First-principles data

hexagonal ZrNbN$_{2}$ (P-6m2) by r2SCAN -> unit cell volume 45.17 Å³, number of formula units Z 1